Calculated properties

BaGdCo₂O₅ [P4/mmm, #123] by r²SCAN+U => unscreened plasma frequency 2.58 eV, root-mean-square Fermi velocity 5.85 ×10⁵ m/s, electrical resistivity times electron MFP 43.8 ×10⁻¹⁶ Ω m², minimum plasma energy ħω_p 0.13 eV, maximum plasma frequency 3.16 eV, product of resistivity and electron mean free path along the most favourable axis 29.2 ×10⁻¹⁶ Ω m²
Cs₂RbCdF₆ [Fm3̄m, #225] by r2SCAN meta-GGA => unscreened plasma frequency 1.21 eV, root-mean-square Fermi velocity 1.50 ×10⁵ m/s, electrical resistivity times electron MFP 51.2 ×10⁻¹⁶ Ω m², charge-current spin polarization Pj -100 %
Ca2MgZn3Ge4 [P-4m2] by r2SCAN meta-GGA => unscreened plasma frequency 4.99 eV, root-mean-square Fermi velocity 9.81 ×10⁵ m/s, electrical resistivity times electron MFP 22.0 ×10⁻¹⁶ Ω m², minimum plasma energy ħω_p 1.39 eV, maximum plasma frequency 6.03 eV, product of resistivity and electron mean free path along the most favourable axis 15.4 ×10⁻¹⁶ Ω m²
Ti₂NbGe [P4/mmm, #123] by r2SCAN meta-GGA => unscreened plasma frequency 4.25 eV, root-mean-square Fermi velocity 4.22 ×10⁵ m/s, electrical resistivity times electron MFP 12.0 ×10⁻¹⁶ Ω m², minimum plasma energy ħω_p 4.07 eV, maximum plasma frequency 4.58 eV, product of resistivity and electron mean free path along the most favourable axis 10.5 ×10⁻¹⁶ Ω m²
Ni₂PdTe₃ [P2₁/m, #11] by r²SCAN+rVV10 => unscreened plasma frequency 3.16 eV, root-mean-square Fermi velocity 3.58 ×10⁵ m/s, electrical resistivity times electron MFP 18.8 ×10⁻¹⁶ Ω m², minimum plasma energy ħω_p 2.52 eV, maximum plasma frequency 3.90 eV, product of resistivity and electron mean free path along the most favourable axis 12.7 ×10⁻¹⁶ Ω m²
Ca₃MgAu₂ [Immm, #71] by r2SCAN meta-GGA => unscreened plasma frequency 3.83 eV, root-mean-square Fermi velocity 5.22 ×10⁵ m/s, electrical resistivity times electron MFP 19.2 ×10⁻¹⁶ Ω m², minimum plasma energy ħω_p 2.53 eV, maximum plasma frequency 4.35 eV, product of resistivity and electron mean free path along the most favourable axis 14.9 ×10⁻¹⁶ Ω m²
Ba₇Ga₁₀ [R3̄m, #166] by r2SCAN meta-GGA => unscreened plasma frequency 2.17 eV, root-mean-square Fermi velocity 3.73 ×10⁵ m/s, electrical resistivity times electron MFP 45.5 ×10⁻¹⁶ Ω m², minimum plasma energy ħω_p 1.38 eV, maximum plasma frequency 2.47 eV, product of resistivity and electron mean free path along the most favourable axis 35.8 ×10⁻¹⁶ Ω m²
PtAgAuZn [P4mm, #99] by r2SCAN meta-GGA => unscreened plasma frequency 7.43 eV, root-mean-square Fermi velocity 11.5 ×10⁵ m/s, electrical resistivity times electron MFP 10.6 ×10⁻¹⁶ Ω m², minimum plasma energy ħω_p 7.42 eV, maximum plasma frequency 7.44 eV, product of resistivity and electron mean free path along the most favourable axis 10.2 ×10⁻¹⁶ Ω m²